Computed values

Formula	Symmetry	Method	Result
Ti3NbIn	Cmcm	r2SCAN	titanium 3d density of states at the Fermi energy per eV per titanium atom 1.04; niobium 4d density of states at the Fermi energy per eV per niobium atom 0.63; indium 5s density of states at the Fermi energy per eV per indium atom 0.033; indium 5p density of states at the Fermi energy per eV per indium atom 0.25
ZrNbTe4	C2/m	r²SCAN+rVV10	zirconium 4d density of states at the Fermi energy per eV per zirconium atom 0.67; niobium 4d density of states at the Fermi energy per eV per niobium atom 1.48; tellurium 5s density of states at the Fermi energy per eV per tellurium atom 0.010; tellurium 5p density of states at the Fermi energy per eV per tellurium atom 0.23
Sr2CuAu6Si	R-3m	r2SCAN	strontium 4d density of states at the Fermi energy per eV per strontium atom 0.42; copper 3d density of states at the Fermi energy per eV per copper atom 0.11; gold 5d density of states at the Fermi energy per eV per gold atom 0.071; silicon 3p density of states at the Fermi energy per eV per silicon atom 0.40
La4NBrCl4	C2/m	r²SCAN+rVV10	lanthanum 5d density of states at the Fermi energy per eV per lanthanum atom 0.16; lanthanum 4f density of states at the Fermi energy per eV per lanthanum atom 0.022; nitrogen 2p density of states at the Fermi energy per eV per nitrogen atom 0.004; bromine 4p density of states at the Fermi energy per eV per bromine atom 0.007; chlorine 3p density of states at the Fermi energy per eV per chlorine atom 0.004
Cu2MgO4	P3m1	r2SCAN	copper 3d density of states at the Fermi energy per eV per copper atom 0.23; oxygen 2p density of states at the Fermi energy per eV per oxygen atom 0.17
SrSc4	I4/mmm	r2SCAN	scandium 3d density of states at the Fermi energy per eV per scandium atom 0.41; strontium 4d density of states at the Fermi energy per eV per strontium atom 0.27
ScTiNi	Pnma	r2SCAN	scandium 3d density of states at the Fermi energy per eV per scandium atom 0.62; titanium 3d density of states at the Fermi energy per eV per titanium atom 0.71; nickel 3d density of states at the Fermi energy per eV per nickel atom 0.23
BaZn3Ge2	C2/m	r2SCAN	barium 5d density of states at the Fermi energy per eV per barium atom 0.20; zinc 3d density of states at the Fermi energy per eV per zinc atom 0.008; germanium 4s density of states at the Fermi energy per eV per germanium atom 0.035; germanium 4p density of states at the Fermi energy per eV per germanium atom 0.23
BaZn3	P6_3/mmc	r2SCAN	barium 5d density of states at the Fermi energy per eV per barium atom 0.88; zinc 3d density of states at the Fermi energy per eV per zinc atom 0.005
La2Rh3CuAl4	P-4m2	r2SCAN	lanthanum 5d density of states at the Fermi energy per eV per lanthanum atom 0.89; lanthanum 4f density of states at the Fermi energy per eV per lanthanum atom 0.096; rhodium 4d density of states at the Fermi energy per eV per rhodium atom 0.53; copper 3d density of states at the Fermi energy per eV per copper atom 0.13; aluminum 3p density of states at the Fermi energy per eV per aluminum atom 0.58
CrMnPtGa	F-43m	r2SCAN	chromium 3d density of states at the Fermi energy per eV per chromium atom 1.37; manganese 3d density of states at the Fermi energy per eV per manganese atom 0.30; platinum 5d density of states at the Fermi energy per eV per platinum atom 0.49; gallium 4s density of states at the Fermi energy per eV per gallium atom 0.047; gallium 4p density of states at the Fermi energy per eV per gallium atom 0.43
Pd8Cu2Ge	C2/m	r2SCAN	palladium 4d density of states at the Fermi energy per eV per palladium atom 0.73; copper 3d density of states at the Fermi energy per eV per copper atom 0.21; germanium 4s density of states at the Fermi energy per eV per germanium atom 0.072; germanium 4p density of states at the Fermi energy per eV per germanium atom 0.20